First-principles data

Compound; Space group; Method; Electronic heat capacity coefficient γ [mJ/(mol K²)]
intermetallic Ta2Ni; P4/nmm; PBEsol+DMFT; 6.993
VMo4GeSi2; I4/mcm; PBEsol+DMFT; 13.312
CuGeS3; P2_1/m; PBEsol+DMFT; 3.175
intermetallic MoRu4Al3; P4/mmm; PBEsol+DMFT; 7.168